When V2F9 (Cc) is calculated with r2SCAN+U+rVV10, the theoretical band gap E_g is 0.12 eV.
When Co2MnV3P6O24 (P1) is calculated with r2SCAN+U shifted to the HSE06 gap, the long-wavelength limit of the optical refractive index n_∞ is 1.95, the clamped-ion dielectric permittivity ε(∞) is 3.81, the index of refraction n for 589 nm light is 1.71, the birefringence Δn at long wavelengths is 0.117, the double refraction for 589 nm light is 0.233 and the E_onset (direct absorption, α = 1/μm) is 1.62 eV.
When vacancy-ordered double perovskite Rb2PdCl6 (Fm-3m) is calculated with r2SCAN and r2SCAN+rVV10, the static ε_r is 5.8.
We ran HSE06 hybrid DFT on CaAl2Se4 (Cccm) and found that its theoretical smallest direct gap is 4.06 eV and its theoretical energy gap including spin-orbit interaction is 3.85 eV.
We ran r2SCAN meta-GGA on fergusonite lanthanum niobate (C2/c) (-2.4% biaxial strain in the (001) plane) and found that its frequency of the lowest Γ-point optical mode (negative values denote imaginary frequencies) is 116.6 cm⁻¹, its ε_∞ (isotropic average) is 4.538 and its n_∞ (orientational average) is 2.130. When unstrained LaNbO4 (fergusonite, C2/c) is measured, the refractive index is 2.077 (single crystal, least principal value).
We ran r2SCAN+U on IrFeZnO6 (P-31c) and found that its per-axis rms displacement of Zn atoms from equilibrium at 298 K is 0.092 angstrom, its per-axis rms displacement of Fe atoms from equilibrium at 298 K is 0.076 angstrom, its per-axis rms displacement of Ir atoms from equilibrium at 298 K is 0.068 angstrom and its per-axis rms displacement of O atoms from equilibrium at 298 K is 0.084 angstrom.
We ran r2SCAN meta-GGA on Sc3MgHf2 (P4/mmm) and found that its lightness in the CIE L*a*b* color space is 79, its a* is -2, its b* (CIELAB color) is 5 and its colour coordinate C* (CIELAB) is 6.
We ran r2SCAN+rVV10 shifted to the HSE06 gap on C28H24CoN4O10 (P-1) and found that its real part of the refractive index at 589 nm with the electric field 30° off the a axis is 1.59, its 589 nm refractive index along an indicatrix axis inclined at 26° to b is 1.82 and its refractive index at 31° from [001] at a wavelength of 589 nm is 2.42.
We ran r2SCAN+U on AmCrSr2O6 (P21/c) and found that its electric field gradient V_zz at Sr is -4.47 ×10²¹ V/m², its asymmetry parameter of the electric field gradient at Sr is 0.56, its absolute value of the nuclear quadrupole coupling constant of strontium is 33.0 MHz, its max. NQR freq. (Sr) is 5.35 MHz, its electric field gradient V_zz at Cr is -0.58 ×10²¹ V/m² and its asymmetry parameter of the electric field gradient at Cr is 0.49.
When AlGeTe3 (R-3) is calculated with r2SCAN+D4, the shear modulus is 17 GPa and the tensile modulus is 42 GPa.
We ran r2SCAN meta-GGA on NiMo2Ti2 (I4/mmm) and found that its cell volume per atom is 14.8 Å^3/atom.
When p-type carriers in AlGaZnTeSe3 (P1) is calculated with HSE06 + SOC, the Seebeck coefficient at 600 K and a carrier concentration of 1e+18 cm⁻³ is 588 μV/K, the Seebeck coefficient at 600 K and a carrier concentration of 1e+19 cm⁻³ is 393 μV/K, the Seebeck coefficient at 600 K and a carrier concentration of 1e+20 cm⁻³ is 219 μV/K and the Seebeck coefficient at 600 K and a carrier concentration of 1e+21 cm⁻³ is 101 μV/K.
We ran r2SCAN with HSE06 band edges on the point defect S_Ge in zincblende Ge0.5Si0.5 (remark: further charges may be stable) and found that its 0–0 transition energy for hole capture starting from charge state 0 is 0.73 eV, its lattice relaxation energy for hole capture by the 0 charge state is 0.08 eV, its PL peak position for radiative hole capture by the 0 charge state is 0.65 eV and its free-to-bound emission linewidth at room temperature (hole capture in charge state 0) is 0.15 eV.
We ran r2SCAN+rVV10 with HSE06 band edges on a fcc Cu(100)/orthorhombic BaTiO3(100) stack (remark: this method failed a lab check: a barrier's change between two metals on one substrate) and found that its electron Schottky barrier is 0.21 eV and its hole Schottky barrier is 3.30 eV.
We ran r2SCAN meta-GGA on Au4Sr2Ba5 (C2/m) and found that its average Bader charge of Ba is 0.97 e, its average Bader charge of Sr is 1.19 e and its average Bader charge of Au is -1.81 e.
We ran r2SCAN meta-GGA on ZnGe5As2 (P-4m2) (temperature: 300) (remark: without scattering by electrons) and found that its phonon thermal conductivity κ_ph in the direction where it is highest, from the Boltzmann equation with r2SCAN at room temperature is 30.36 W/m·K, its isotropic average of the lattice thermal conductivity tensor at room temperature without isotopic disorder (phonon Boltzmann equation, r2SCAN meta-GGA) is 29.35 W/m·K, its r2SCAN-BTE κ_l ∥ a at room temperature is 30.36 W/m·K, its b-axis lattice thermal conductivity at room temperature from the Boltzmann transport equation with r2SCAN is 30.36 W/m·K and its κ_L along c at room temperature (r2SCAN-BTE) is 21.81 W/m·K.